{"formula": "Sr2ZnAsP", "sg": "No. 36", "xc": "r²SCAN+rVV10", "CBM effective mass [m_e]": 0.24}
{"formula": "La2Hf2O5Se2", "sg": "I4/mmm", "xc": "HSE06", "calculated energy band gap [eV]": 2.77}